Calculated properties

| formula | space group | theory | result |
|---|---|---|---|
| Bi2Se3 | P21/m | r2SCAN+rVV10 | unit cell volume 291.5 Å³; number of formula units Z 2; volume per atom 29.15 Å³ |
| Al5LaPd | P4/mmm | DFT (r2SCAN) | unit cell volume 136.9 Å³; number of formula units Z 1 |
| NaLiMnBr2Cl2 | Pm | MACE-MPA-0 (machine-learned potential) | unit cell volume (14 atoms) 352.2 Å³; volume per atom 25.16 Å³ |
| AsPPbSi | R3m | rev-vdW-DF2 | unit cell volume (hexagonal axes) 281.6 Å³; number of atoms in the cell 12; volume per atom 23.47 Å³ |
| C3Cr2Y2 | C2/m | DFT (r2SCAN) | unit cell volume 188.9 Å³; number of atoms in the cell 14 |
| AlBGaSb3 | Cm | SCAN | unit cell volume (Z = 2) 297.7 Å³; volume per atom 24.81 Å³ |
| NbO32Ti7V16 | I-42m | r2SCAN+U | unit cell volume (112 atoms) 1247 Å³ |
| MnSnVO6 | P2/c | HSE06+D3 | unit cell volume (36 atoms) 375.1 Å³; volume per atom 10.42 Å³ |
| Au7CuPd | P312 | DFT (r2SCAN) | unit cell volume (9 atoms) 149.8 Å³ |
| I5MnW | Cmme | r2SCAN+U | unit cell volume 1242 Å³; number of atoms in the cell 28; volume per atom 44.35 Å³ |
| NbCoAs | Pnma | DFT (PBE) | unit cell volume (12 atoms) 170.3 Å³ |
| Nb3Sc4Si4V | I-42m | MACE-MPA-0 (machine-learned potential) | unit cell volume (Z = 2) 431.0 Å³ |
| SnSi3 | Imm2 | hybrid DFT (HSE06) | unit cell volume 372.8 Å³; number of formula units Z 4 |
| BrOSb | C2/c | r2SCAN+D4 | unit cell volume 587.3 Å³; number of atoms in the cell 24 |
| Zn2SiO4 | I-42d | DFT (r2SCAN) | unit cell volume (Z = 4) 317.8 Å³; volume per atom 11.35 Å³ |
| La3LuIn4 | P4/mmm | PET-OMat-S (machine-learned potential) | unit cell volume 236.5 Å³; number of atoms in the cell 8 |